Calculated properties

According to DFT-PBEsol, rhombohedral BaScB2O6 [R-3, No. 148] (remark: without LO-TO splitting) has a highest phonon wavenumber at q = 0 (without LO–TO splitting) of 1257 cm-1.

According to r2SCAN shifted to the HSE06 gap, triclinic ReP2O7 [P-1, No. 2] has a principal refractive index at 589 nm approximately along b* of 1.74, a refractive index (589 nm, 24° from c) of 1.77 and an index of refraction at 23° to the a-axis for a wavelength of 589 nm of 1.80.

According to r2SCAN+rVV10, monoclinic C14H10Li2O6 [P2_1/c, No. 14] has a H 1s PDOS per atom integrated over occupied states of 0.6, a centre of gravity of the occupied H 1s states with respect to the top of the valence band of -6.38 eV, a C 2p PDOS per atom integrated over occupied states of 2.6, a centre of gravity of the occupied C 2p states with respect to the top of the valence band of -5.18 eV, an O 2p PDOS per atom integrated over occupied states of 4.9 and a centre of gravity of the occupied O 2p states with respect to the top of the valence band of -4.10 eV.

At the r2SCAN+U level, orthorhombic Mg3MnO4 [Pmmm, No. 47] (for T = 600 K) shows a phonon thermal conductivity of 8.8 W/mK, a lattice thermal conductivity κ_pure of isotopically pure material of 8.9 W/mK, a κph with boundary scattering for 100 nm grains of 5.9 W/mK, a phononic thermal diffusivity of 2.2 mm²/s, a volumetric heat capacity at constant volume of 3.97 MJ/(m³ K) and a specific-heat-weighted anharmonic phonon linewidth in percent of frequency of 3.6.

According to DFT-PBEsol, Zn8S6SeTe [R3m] has an average volume per atom of 20.6 Å3/atom.

At the r2SCAN+rVV10 level, RhOF [Pmmn] shows a C44 of 23.1 GPa, a C55 of 36.9 GPa and a C66 of 60.0 GPa.

According to hybrid DFT (HSE06), a hafnium–oxygen divacancy (VHf–VO) in zircon-type hafnium(IV) silicate has a binding energy Eb for V_Hf (q = -2) + V_O (q = +2) → (V_Hf–V_O) (q = 0) (energy released on pairing) of 2.94 eV.

At the r2SCAN+rVV10 level, Sr2BiAlTe5 [Cmc21] shows a shear modulus of elasticity of 18.3 GPa, a Young's modulus of 46.9 GPa, a Poisson ratio of 0.28, a ρ_calc of 5.77 g/cm3, a bulk modulus of 35.3 GPa and a universal elastic anisotropy index of 0.77.

According to hybrid DFT (HSE06), In-site W (WIn) in monoclinic indium gallium zinc oxide (InGaZnO4) [P2/m, No. 10] (compositionally ordered alloy) has a total spin moment for q = +2 of 1 μB and a total spin moment for q = +1 of 2 μB.

According to DFT (r2SCAN), monoclinic Zr2PtSi2 [C2/m, No. 12] has a mean Bader effective charge QB of Zr of 1.49 e, a mean Bader effective charge QB of Pt of -1.79 e and a mean Bader effective charge QB of Si of -0.59 e.

At the DFT-PBEsol level, trigonal GaAlAsSb [P3m1, No. 156] ((0001) in-plane biaxial strain of -3.6%) shows an average volume per atom of 24.2 Å3/atom.

According to DFT (r2SCAN), rhombohedral CaCu6Ga12 [R-3m, No. 166] has an imaginary part of the interband dielectric function at 0.5 eV of 174, an imaginary part of the interband dielectric function at 0.75 eV of 104, an imaginary part of the interband dielectric function at 1 eV of 82, an imaginary part of the interband dielectric function at 1.25 eV of 71, an imaginary part of the interband dielectric function at 1.5 eV of 54 and an imaginary part of the interband dielectric function at 2 eV of 29.

According to DFT (r2SCAN), tetragonal FrNa2F3 [I4/mmm, No. 139] has a hole eff. mass (ab plane) of 1.4 mₑ.

According to DFT (r2SCAN), tetragonal Mg4Ga5Sn [P4/mmm, No. 123] has an ε1 at 633 nm of -34 and an Im(ε) at 633 nm of 24.

According to r2SCAN shifted to the HSE06 gap, trigonal NaVTeO6 [P-31c, No. 163] has an energy at which direct absorption first reaches 1 per micrometre of 3.32 eV, a calculated blueshift of the absorption onset from the bandgap of 0.34 eV, an energy at which direct absorption first reaches 10 per micrometre of 3.54 eV, a direct absorption coefficient at 589 nm of 0.00 per μm and an ideal solar cell efficiency η (thickness L = 0.5 μm, direct absorption) of 2.1 %.

At the r2SCAN+U level, monoclinic V6(P3O10)(P2O7)2 [P2_1/m, No. 11] shows a DOS(EF) of 0.24 per eV per atom.

According to DFT (r2SCAN), tetragonal Li6OsN4 [P4_2/nmc, No. 137] has a maximum spin moment within an atomic sphere of 0.63 μB.

At the r2SCAN+U level, Sr3Cr2O8 [P-1] shows a magnetic ordering (Curie) temperature of 17 K, a magnetic transition temperature from mean-field theory (MFT) of 33 K, a Curie–Weiss θ of 33 K, a bandwidth of spin-wave excitations of 34 meV, a spin-wave stiffness constant D of 25 meV Å² and an exchange stiffness constant of 0.11 pJ/m.

At the DFT (r2SCAN) level, tetragonal LuFe2B2 [I4/mmm, No. 139] shows a ρλ product along the least favorable axis of 14.2 ×10⁻¹⁶ Ω m² and a spin polarisation of the current of 56 %.

According to r2SCAN+D3(BJ), Ba3AsBr3 [Pm-3m] has an electron effective mass of 0.41 mₑ.

According to DFT (r2SCAN), orthorhombic HfNi6Al6 [Immm, No. 71] has a calculated band-gap energy (incl. SOC) of 0.00 eV.

According to r2SCAN+rVV10 with HSE06 band edges, tetragonal ZrO2 (001) with an orthorhombic BaTiO3 (100) overlayer has a hole barrier from BaTiO3 into ZrO2 of 0.91 eV and an electron barrier from ZrO2 into BaTiO3 of -1.27 eV.

According to r2SCAN with HSE06 band edges, Ca-site Dy (DyCa) in monoclinic Ca9CdO10 [C2/m, No. 12] (Wyckoff position 4h (0, 0.3, 0.5), at the chemical potential limit most favourable to the defect) (remark: further charges may be stable) has a midgap formation energy of 0.04 eV.

According to MACE-MPA-0 (machine-learned potential), rhombohedral Sc3YSe3S3 [R3, No. 146] has a formation energy of -1.82 eV atom⁻¹.